| Formula | Space group | Method | Er 5d partial density of states at the Fermi level per eV per Er atom | Ni 3d partial density of states at the Fermi level per eV per Ni atom | C 2p partial density of states at the Fermi level per eV per C atom |
|---|---|---|---|---|---|
| ErNiC₂ | No. 38 | r²SCAN | 0.37 | 0.27 | 0.13 |